Calculated properties

r2SCAN meta-GGA gives TiZrAgS4 [No. 44] a 4d orbital population per Ag atom (occupied states) of 9.7, a mean energy of the filled silver 4d states measured from the Fermi level of -4.39 eV, a 4d orbital population per Zr atom (occupied states) of 2.6, a 3d orbital population per Ti atom (occupied states) of 2.6, a mean energy of the filled titanium 3d states measured from the Fermi level of -3.08 eV and a 3p orbital population per S atom (occupied states) of 4.7.
r2SCAN+rVV10 gives C10H8ClN3O4 [No. 4] a 2p orbital population per N atom (occupied states) of 3.0, an occupied N 2p band center relative to the valence band maximum of -6.35 eV, a 3p orbital population per Cl atom (occupied states) of 5.0 and an occupied Cl 3p band center relative to the valence band maximum of -2.78 eV.